Q: What does r2SCAN+rVV10 with HSE06 band edges give for F on O's site in NbOF3 (Cmcm) (remark: further charges may be stable; Its formation energy is below zero at every Fermi level, so either the crystal takes up this defect in bulk, or a competing phase that would limit it isn't listed)?
A: The unpaired electron number in the q = +1 state is 0.00 and the unpaired electron number in the q = 0 state is 1.